Calculated properties

Q: What does r2SCAN+rVV10 give for Ba₄CuInS₆ (P2₁/c, No. 14)?
A: The magnitude of e²qQ/h at the In site is 50.3 MHz and the highest-frequency In NQR line is 8.28 MHz.

Q: What does r²SCAN give for Ta₂Nb₃Ru₂ (C2/m, No. 12)?
A: The magnitude of e²qQ/h at the Ru site is 50.7 MHz and the highest-frequency Ru NQR line is 14.5 MHz.

Task: estimate the r2SCAN+rVV10 result for Rb₂Zn₂AsP (P-6m2, No. 187).
Answer: magnitude of e²qQ/h at the As site 27.3 MHz, highest-frequency As NQR line 13.7 MHz, P-site Vzz -2.92 ×10²¹ V/m² and EFG asymmetry parameter η at the P site 0.00

Task: estimate the r²SCAN result for BaPd (P6₃/mmc, No. 194).
Answer: magnitude of e²qQ/h at the Pd site 246 MHz and highest-frequency Pd NQR line 73.9 MHz